Computed values

[PBEsol] KNaLiAs (space group R3m): volume = 25.8 Å³ per atom
[r2SCAN+rVV10] Cmcm ZrSi2(021) on P-62m CaAgP(10-10): shortest distance across = 2.23 Å, interface dipole = 1.37 eV
[r2SCAN + spin-orbit coupling] lithium zinc chloride (Li2ZnCl4) (space group Fd-3m), n-type carriers: highest power factor over relaxation time (with a coefficient of at least 100 microvolt per K, 300 K) = 3.0 ×10¹⁰ W/(m K² s), highest power factor over relaxation time (with a coefficient of at least 100 microvolt per K, 600 K) = 13 ×10¹⁰ W/(m K² s)
[r2SCAN+U+rVV10] Cl6MnNpTl (space group P-31c): nearest neighbours (Mn–Cl) = 2.55 Å, nearest neighbours (Np–Cl) = 2.74 Å, nearest neighbours (Tl–Cl) = 3.15 Å
[r2SCAN+rVV10 with HSE06 band edges] ordered ZnTe0.75Se0.25 (space group P-43m), tellurium-on-selenium antisite, in the growth that favours it most (remark: Its formation energy is below zero at every Fermi level, so either the crystal takes up this defect in bulk, or a competing phase that would limit it isn't listed): formation energy with Fermi level in mid gap = -0.12 eV
[r2SCAN] magnesium metavanadate (MgV2O6) (space group Amm2): energy above hull = 81 meV/atom, cohesive energy = 5.72 eV/atom, density = 2.77 g/cm³
[HSE06] RbSrCeCl6 (space group P-31c): calculated least direct gap = 4.86 eV
[MACE-MPA-0 (machine-learned potential)] TaTi2 (space group P63/mmc) (remark: doubtful: it relaxed to a cell whose proportions differ from the given one's by over 8%; without LO-TO splitting): highest zone-center phonon = 247 cm⁻¹
[r2SCAN] AgNi2Zn3 (space group P4/mmm): unscreened plasma energy of free electrons = 6.56 eV, least unscreened plasma energy over polarisations = 6.13 eV, lowest plasmon = 12.38 eV, plasmonic quality −ε1/ε2 at 633 nm = 0.85, sunlight absorbed by an opaque piece = 33 %, daylight through a 10 nm film = 41 %
[r2SCAN] NSe2Ti6 (space group C2/m): states at the Fermi level = 0.52 per eV per atom
[r2SCAN] As2CuGd2O2Zn (space group P-4m2): states at the Fermi level per eV per atom of its element (O 2p) = 0.023
[r2SCAN+U] MnFe2F8 (space group I-42m): largest spin moment within a sphere = 4.18 μB
[DD-RSH-CAM] bismuth oxyselenide (Bi2O2Se) (space group I4/mmm), +0.5% uniaxial strain along [100]: calculated band gap = 1.03 eV
[r2SCAN + spin-orbit coupling] MgGe2Se3 (space group Immm), electrons (remark: The undoped crystal's own electrons and holes change the coefficient by 10 μV/K or more up to 10¹⁹ per cm³ at 900 K, and the second set's often at heavier doping and lower temperature too. Those values hang on the gap, and on giving electrons and holes the same relaxation time. r2SCAN usually makes a gap too narrow. HSE06 gives these bands a gap of 0.88 eV): Seebeck coefficient at 900 K (doping 1e+18 per cm³) = -281 μV/K, Seebeck coefficient at 900 K (doping 1e+19 per cm³) = -476 μV/K, Seebeck coefficient at 900 K (doping 1e+20 per cm³) = -298 μV/K, Seebeck coefficient at 900 K (doping 1e+21 per cm³) = -135 μV/K
[r2SCAN+U+rVV10] I6Rb2TlV (space group R-3): mean Bader charge (Rb) = 0.85 e, mean Bader charge (Tl) = 0.59 e, mean Bader charge (V) = 1.46 e, mean Bader charge (I) = -0.63 e
[r2SCAN] InMgSn2 (space group Cmcm): states at Fermi level with spin-orbit coupling = 0.42 per eV per atom
[r2SCAN+rVV10] YIr2(110) [Fd-3m]/RbTmO2(10-14) [R-3m] interface: shortest distance across = 2.07 Å, interface dipole = 3.18 eV
[r2SCAN] Nb14PtSn (space group Cmmm): electrons per atom (filled shells, Sn 5p) = 2.9, band centre from the Fermi level (filled shells, Sn 5p) = -3.33 eV
[r2SCAN+rVV10] molybdenum dioxydibromide (MoO2Br2) (space group Cc): hole mass (along c) = 0.73 m_e, hole mass (normal to the bc plane) = 1.9 m_e, hole mass (along b) = 17 m_e
[r2SCAN+rVV10] Ag2As2Se5 (space group C2/m): mean interband ε2 from 800 to 2500 nm = 11
[r2SCAN+rVV10] C15H15ClF3NO3S (space group P-1): quadrupole coupling size (S) = 27.9 MHz, highest NQR line (S) = 14.7 MHz, field gradient Vzz (Cl) = 35.6 ×10²¹ V/m², field gradient's asymmetry (Cl) = 0.10, quadrupole coupling size (Cl) = 70.2 MHz, highest NQR line (Cl) = 35.2 MHz
[r2SCAN] chalcopyrite cadmium silicon diarsenide, at 600 K: lattice thermal conductivity (a) = 3.5 W/(m K), lattice thermal conductivity (b) = 3.5 W/(m K), lattice thermal conductivity (c) = 3.1 W/(m K)
[PBEsol+D3] Zn2SeCl2 (space group P-3m1): lowest optical phonon at the zone centre (negative if imaginary) = 76.04 cm⁻¹
[first-order quasi-harmonic phonons in HSE06 (with r2SCAN's k-mesh correction)] CaHf15O31 (space group P1): volume at 300 K with vibrations by HSE06 = 12.03 Å³ per atom, share of the positive part of the expansion at 300 K that modes with a negative Grüneisen parameter cancel, by HSE06 = 0.00 %
[r2SCAN+rVV10 shifted to the HSE06 gap] Br6Pu2Sc (space group C2/m): refractive index at 589 nm (along b) = 1.05, refractive index at 589 nm (at 46° from c) = 0.89, refractive index at 589 nm (at 28° from a) = 2.12
[PBEsol] Ga2Na2O2SSe (space group Pm), -2% biaxial strain in the (001) plane (remark: without LO-TO splitting): highest zone-center phonon = 700 cm⁻¹
[r2SCAN+rVV10] alpha-MoO3 (space group Pnma), neutral Mo vacancy, Mo-rich: change of net moment = 0.0 μB
[r2SCAN+rVV10] SSi2Te3Y6 (space group C2/m): unscreened plasma energy of free electrons = 3.49 eV, least unscreened plasma energy over polarisations = 2.67 eV, lowest plasmon = 15.74 eV, sunlight absorbed by an opaque piece = 62 %, daylight through a 10 nm film = 46 %, width of hyperbolic range = 0.15 eV
[r2SCAN] Ca3Pd4Y3 (space group Amm2): absorption of a small sphere in water (400 to 700 nm) = 29 μm²/μm³, absorption of a small sphere in water (700 to 1350 nm) = 5.9 μm²/μm³
[r2SCAN] Cr4V5Zn (space group P4/mmm): log moment slope with log volume = 4.80, hydrostatic bulk modulus = 126 GPa
[r2SCAN] SrHf0.375Zr0.625O3 (space group I4/mcm), random alloy (remark: The cell didn't keep the structure that is given, since the atoms of one kind of site moved 0.36 Å together, so its values are those of a distorted form): mean lengths of the given structures bonds (Hf–O) = 2.08 Å, mean lengths of the given structures bonds (Zr–O) = 2.10 Å
[r2SCAN with HSE06 band edges] VCoSi on AlAs(110) (remark: this method failed its lab check): electron barrier = 0.79 eV, hole barrier = 1.21 eV